crystal  space group  system  method  remark  result
SnSi5  P3m1, #156  point defect As_{Si} (site 5 of 10), substituted fraction x = 1/30  DFT-HSE06  -  electronic DOS in a window of about ±0.4 eV centered on the Fermi energy 0.113 states/eV per atom
Sn4As3S  Cmmm  -  DFT-PBEsol  -  electronic DOS in a window of about ±0.4 eV centered on the Fermi energy 0.429 states/eV per atom
NbVB4  Pmma  2 + 2 superlattice  MS2  -  electronic DOS in a window of about ±0.4 eV centered on the Fermi energy 0.436 states/eV per atom
Sc6RuBi2  P-62m, #189  point defect V_{Bi}[0], calculated in a cell of 27 atoms  DFT (LDA)  -  electronic DOS in a window of about ±0.4 eV centered on the Fermi energy 1.137 states/eV per atom
Ca2ZrPd9  P4/mmm, #123  point defect Co_{Pd} (site 3 of 4), substituted fraction x = 1/18  DFT-r2SCAN  -  electronic DOS in a window of about ±0.4 eV centered on the Fermi energy 0.520 states/eV per atom; spin polarisation near the Fermi level -11.68 %; net spin magnetization integrated over the cell 2.395 μ_B; highest spin moment of any atom 2.092 μ_B
TaTiW2  P4/mmm, #123  periodic 1/1 multilayer  DFT-PBEsol  -  electronic DOS in a window of about ±0.4 eV centered on the Fermi energy 1.142 states/eV per atom; Hill-averaged shear modulus GH 71.59 GPa; E_VRH 194.9 GPa; Poisson's ratio (Hill) 0.361; speed of sound (longitudinal, polycrystalline) 4.625 km/s; transverse elastic wave velocity in the polycrystal 2.156 km/s
ordered CaMg0.5Zn1.5  R-3m, #166  point defect Cd_{Zn}, substituted fraction x = 1/12  PBEsol+D3(BJ)  -  electronic DOS in a window of about ±0.4 eV centered on the Fermi energy 0.595 states/eV per atom
Y5ScAs3Te3  Cm  -  DFT-PBEsol  -  electronic DOS in a window of about ±0.4 eV centered on the Fermi energy 0.387 states/eV per atom; alloy formation enthalpy from the R-3m parent compounds Sc2AsTe and Y2AsTe 7.971 meV/atom
alpha-Ti3C2Si  -  point defect Mo_{Si}, substituted fraction x = 1/8  DFT-r2SCAN  -  electronic DOS in a window of about ±0.4 eV centered on the Fermi energy 0.341 states/eV per atom
Pd3Pt5In4  P-1, #2  -  HSEsol  -  electronic DOS in a window of about ±0.4 eV centered on the Fermi energy 0.247 states/eV per atom; alloy formation enthalpy from the C2/m parent compounds Pd2In and Pt2In -17.57 meV/atom
Zr3IrCoNiAl3  P-62c, #190  -  DFT (LDA)  -  electronic DOS in a window of about ±0.4 eV centered on the Fermi energy 0.552 states/eV per atom
LaRhPdGa2  I-4m2, #119  point defect Ge_{Ga}, substituted fraction x = 1/10  DFT-HSE06  -  electronic DOS in a window of about ±0.4 eV centered on the Fermi energy 0.457 states/eV per atom
SrAl2PtPb  Fmm2, #42  -  DFT-HSE06  -  electronic DOS in a window of about ±0.4 eV centered on the Fermi energy 0.289 states/eV per atom
SnPtS2Te2  Imm2, #44  point defect P_{Te} (next to 2 Pt and 1 Sn), substituted fraction x = 1/8  DFT-PBEsol  -  electronic DOS in a window of about ±0.4 eV centered on the Fermi energy 0.258 states/eV per atom
TaNi6Zn  P-6m2, #187  point defect V_{Ni}[0] (site 1 of 2), calculated in a cell of 24 atoms  DFT-r2SCAN  doubtful: the average over energy may be far from the value at the Fermi level itself, and can even change the other way  electronic DOS in a window of about ±0.4 eV centered on the Fermi energy 0.750 states/eV per atom
hcp ruthenium metal  P63/mmc, #194  ε_biaxial = +1.6%, strain plane (0001)  DFT-PBEsol  -  electronic DOS in a window of about ±0.4 eV centered on the Fermi energy 0.817 states/eV per atom
FeNi9Zn2  P4/mmm, #123  -3% biaxial strain parallel to (001)  GAM  -  electronic DOS in a window of about ±0.4 eV centered on the Fermi energy 0.989 states/eV per atom; spin polarisation near the Fermi level -55.83 %; highest spin moment of any atom 2.972 μ_B
Zr4AuAg  P4/mmm, #123  -  DFT-r2SCAN  -  electronic DOS in a window of about ±0.4 eV centered on the Fermi energy 0.644 states/eV per atom
MoW3Ru10Cu2  Imm2  -  DFT-r2SCAN  -  electronic DOS in a window of about ±0.4 eV centered on the Fermi energy 0.732 states/eV per atom; alloy formation enthalpy from the Amm2 parent compounds W2Ru5Cu and Mo2Ru5Cu -0.053 meV/atom
La4OsRhFe2Si8  Cm  +1% biaxial strain in the (001) plane  DFT-r2SCAN  -  electronic DOS in a window of about ±0.4 eV centered on the Fermi energy 0.463 states/eV per atom; strain energy per atom 2.779 meV/atom; mean biaxial stress (tension positive) 2.434 GPa
Ti3CrCN3  R3m, #160  -  DFT-PBEsol  -  electronic DOS in a window of about ±0.4 eV centered on the Fermi energy 0.383 states/eV per atom; spin polarisation near the Fermi level 4.16 %; Hill-averaged shear modulus GH 197.6 GPa; E_VRH 481.9 GPa; elastic tensor component C11 554.4 GPa; elastic tensor component C12 157.0 GPa
AuAgSn  Imm2  -  LDA (VWN)  -  electronic DOS in a window of about ±0.4 eV centered on the Fermi energy 0.365 states/eV per atom
Zr4PdAg  P4/mmm, #123  point defect V_{Zr}[0] (13-fold site), calculated in a cell of 24 atoms  DFT-HSE06  -  electronic DOS in a window of about ±0.4 eV centered on the Fermi energy 0.596 states/eV per atom
ScRu2CoGa4  R-3m, #166  point defect Ir_{Co}, substituted fraction x = 1/4  DFT-r2SCAN  -  electronic DOS in a window of about ±0.4 eV centered on the Fermi energy 0.367 states/eV per atom
Nb3V2CN4  P3m1, #156  point defect Vac_{N}[0] (site 2 of 4), calculated in a cell of 40 atoms  DFT-r2SCAN  -  electronic DOS in a window of about ±0.4 eV centered on the Fermi energy 0.384 states/eV per atom
ordered ZrTe0.5S0.5  Pmc21, #26  -  optB86b-vdW  -  electronic DOS in a window of about ±0.4 eV centered on the Fermi energy 0.493 states/eV per atom
Mg3HfIn4  C2/m, #12  point defect Cd_{Mg} (next to 4 Hf and 8 In), substituted fraction x = 1/12  DFT-r2SCAN  -  electronic DOS in a window of about ±0.4 eV centered on the Fermi energy 0.434 states/eV per atom
Nb3Co  Pm-3n, #223  point defect Co_{Nb}[0], calculated in a cell of 32 atoms  DFT-HSE06  -  electronic DOS in a window of about ±0.4 eV centered on the Fermi energy 0.605 states/eV per atom
9R-barium ruthenate  R-3m, #166  shear strain of +3.6% between the [1-100] and [11-20] directions  DFT-HSE06  -  electronic DOS in a window of about ±0.4 eV centered on the Fermi energy 0.356 states/eV per atom; strain energy per atom 2.847 meV/atom; τ 1.775 GPa
Zr7C2N5  P-1  -  DFT (LDA)  -  electronic DOS in a window of about ±0.4 eV centered on the Fermi energy 0.296 states/eV per atom
Sn5Ge6C  P3m1, #156  -  DFT-PBEsol  -  electronic DOS in a window of about ±0.4 eV centered on the Fermi energy 0.194 states/eV per atom
CaIn3  P63/mmc  -  r²SCAN+SOC  -  electronic DOS in a window of about ±0.4 eV centered on the Fermi energy 0.475 states/eV per atom